Simulation summary

monoclinic hafnia in P21/c, Ca-N pair (CaHf–NO) by DFT-r2SCAN (remark: the host may rearrange around Ca_Hf(0); the host may rearrange around N_O(+3)) => association energy (energy released on pairing) for (Ca_Hf–N_O)[3+] from Ca_Hf[0] + N_O[3+] 2.55 eV
Ge (germanium), B-S pair (BGe–SGe) by DFT-r2SCAN => association energy (energy released on pairing) for (B_Ge–S_Ge)[1+] from B_Ge[1−] + S_Ge[2+] 0.36 eV, association energy (energy released on pairing) for (B_Ge–S_Ge)[0] from B_Ge[1−] + S_Ge[1+] 0.16 eV
4H-SiC in P63mc, P on Si's site next to S on C's site by DFT-HSE06 => association energy (energy released on pairing) for Fermi energy at the valence band edge -1.39 eV, association energy (energy released on pairing) for Fermi energy at mid-gap -0.98 eV, association energy (energy released on pairing) for Fermi energy at the conduction band edge 1.22 eV, association energy (energy released on pairing) for neutral defects 1.22 eV
ordered Hf0.5Zr0.5O2 in Pc, Al-Si pair (AlZr–SiHf), ordered alloy phase by PBE0 (remark: some electrons of Al_Zr–Si_Hf(-3) may be the host's own; some electrons of Si_Hf(-2) may be the host's own) => association energy (energy released on pairing) for (Al_Zr–Si_Hf)[3−] from Al_Zr[1−] + Si_Hf[2−] -0.05 eV
wurtzite GaN in P63mc, Mn on Ga's site next to Sn on Ga's site by DFT-r2SCAN => association energy (energy released on pairing) for (Mn_Ga–Sn_Ga)[2+] from Mn_Ga[1+] + Sn_Ga[1+] -0.37 eV, association energy (energy released on pairing) for (Mn_Ga–Sn_Ga)[1+] from Mn_Ga[0] + Sn_Ga[1+] 0.08 eV, association energy (energy released on pairing) for (Mn_Ga–Sn_Ga)[0] from Mn_Ga[1−] + Sn_Ga[1+] 0.47 eV
InGaZnO4 (IGZO) in P2/m, Al-Li pair (AlGa–LiZn), ordered alloy phase by PBE0 => association energy (energy released on pairing) for (Al_Ga–Li_Zn)[1+] from Al_Ga[0] + Li_Zn[1+] -0.04 eV, association energy (energy released on pairing) for (Al_Ga–Li_Zn)[0] from Al_Ga[0] + Li_Zn[0] -0.09 eV, association energy (energy released on pairing) for (Al_Ga–Li_Zn)[1−] from Al_Ga[0] + Li_Zn[1−] 0.03 eV
hexagonal lanthana in P-3m1, vacancy-vacancy pair (VO–VO) by DFT-r2SCAN (remark: v_O–v_O(+4) may not be converged) => association energy (energy released on pairing) for (V_O–V_O)[4+] from V_O[2+] + V_O[2+] -0.84 eV
α-Al2O3 in R-3c, C on Al's site next to Si on Al's site by DFT-HSE06 => association energy (energy released on pairing) for Fermi energy at the valence band edge -0.38 eV, association energy (energy released on pairing) for Fermi energy at mid-gap 0.40 eV, association energy (energy released on pairing) for neutral defects 3.69 eV
h-BN in P63/mmc, Be on B's site next to Mg on B's site by PBE0 (remark: the host may rearrange around Be_B–Mg_B(+1)) => association energy (energy released on pairing) for (Be_B–Mg_B)[1+] from Be_B[0] + Mg_B[1+] 1.04 eV
rutile SnO2 in P42/mnm, Sb on Sn's site next to a vacancy of Sn by DFT-HSE06 (remark: Sb_Sn–v_Sn can rearrange into a lower defect; v_Sn can rearrange into a lower defect) => association energy (energy released on pairing) for (Sb_Sn–V_Sn)[2−] from Sb_Sn[1+] + V_Sn[3−] 1.75 eV
wurtzite ZnO in P63mc, F on O's site next to S on O's site by DFT-HSE06 => association energy (energy released on pairing) for Fermi energy at mid-gap 0.04 eV, association energy (energy released on pairing) for Fermi energy at the conduction band edge 0.04 eV, association energy (energy released on pairing) for neutral defects 0.04 eV
fluorite calcium fluoride, Y-Y pair (YCa–YCa) by PBE0 (remark: the host may rearrange around Y_Ca–Y_Ca(-1); the host may rearrange around Y_Ca(-1)) => association energy (energy released on pairing) for (Y_Ca–Y_Ca)[1−] from Y_Ca[1−] + Y_Ca[0] 1.12 eV
Si (silicon), C-Cu pair (C_Si–Cu_i) by DFT-r2SCAN => association energy (energy released on pairing) for (C_Si–Cu_i)[1+] from C_Si[0] + Cu_i[1+] -0.02 eV
zircon-type hafnium orthosilicate, N-vacancy pair (NO–VO) by PBE0 (remark: the host may rearrange around N_O–v_O(+6); N_O–v_O(+6) may not be converged) => association energy (energy released on pairing) for (N_O–V_O)[6+] from N_O[4+] + V_O[2+] -1.40 eV
GaAs (gallium(III) arsenide), Mg-O pair (MgGa–OAs) by DFT-r2SCAN => association energy (energy released on pairing) for (Mg_Ga–O_As)[0] from Mg_Ga[1−] + O_As[1+] 1.35 eV, association energy (energy released on pairing) for (Mg_Ga–O_As)[1−] from Mg_Ga[1−] + O_As[0] 1.16 eV
zinc-blende CdTe in F-43m, In on Cd's site next to interstitial H by DFT-r2SCAN => association energy (energy released on pairing) for (In_Cd–H_i)[2+] from In_Cd[1+] + H_i[1+] -0.37 eV, association energy (energy released on pairing) for (In_Cd–H_i)[0] from In_Cd[1+] + H_i[1−] 0.75 eV
ZnTe (zinc telluride), Al-Cl pair (AlZn–ClTe) by DFT-r2SCAN (remark: the host may rearrange around Al_Zn–Cl_Te(0); Al_Zn–Cl_Te can rearrange into a lower defect; the host may rearrange around Cl_Te(-1)) => association energy (energy released on pairing) for (Al_Zn–Cl_Te)[0] from Al_Zn[1+] + Cl_Te[1−] 0.61 eV
monoclinic zirconium dioxide in P21/c, Al-Ta pair (AlZr–TaZr) by DFT-HSE06 (remark: the host may rearrange around Al_Zr–Ta_Zr(+2); the host may rearrange around Al_Zr(+1)) => association energy (energy released on pairing) for (Al_Zr–Ta_Zr)[2+] from Al_Zr[1+] + Ta_Zr[1+] -0.02 eV
low quartz (silicon dioxide), Mg-H pair (Mg_Si–H_i) by DFT-HSE06 (remark: Mg_Si–H_i(-3) is lower with its parts further apart; the host may rearrange around Mg_Si–H_i(-3); Mg_Si–H_i(-3) may not be converged) => association energy (energy released on pairing) for (Mg_Si–H_i)[3−] from Mg_Si[2−] + H_i[1−] -1.38 eV
bixbyite indium(III) oxide in Ia-3, Ge-Hf pair (GeIn–HfIn) by DFT-HSE06 => association energy (energy released on pairing) for (Ge_In–Hf_In)[2+] from Ge_In[1+] + Hf_In[1+] -0.30 eV
beta-Ga2O3 in C2/m, Al on Ga's site next to C on O's site by DFT-HSE06 (remark: Al_Ga–C_O(+4) has rearranged away from the named sites; C_O(+5) may not be converged) => association energy (energy released on pairing) for Fermi level at the host's own trapped hole's level -0.47 eV
sinoite (disilicon dinitride oxide), F-vacancy pair (FO–VO) by DFT-HSE06 => association energy (energy released on pairing) for Fermi energy at the valence band edge -0.90 eV, association energy (energy released on pairing) for Fermi energy at mid-gap 0.02 eV, association energy (energy released on pairing) for Fermi energy at the conduction band edge -0.49 eV
alpha-quartz germania in P3121, Hf-H pair (Hf_Ge–H_i) by DFT-r2SCAN => association energy (energy released on pairing) for (Hf_Ge–H_i)[1+] from Hf_Ge[0] + H_i[1+] 0.25 eV
AlN (aluminum nitride), N-N pair (N_i–N_i) by DFT-HSE06 => association energy (energy released on pairing) for Fermi energy at the valence band edge 0.68 eV, association energy (energy released on pairing) for Fermi energy at mid-gap 1.45 eV, association energy (energy released on pairing) for neutral defects 1.62 eV
α-stannous oxide in P4/nmm, F-H pair (F_O–H_i) by DFT-HSE06 => association energy (energy released on pairing) for Fermi energy at the valence band edge -0.01 eV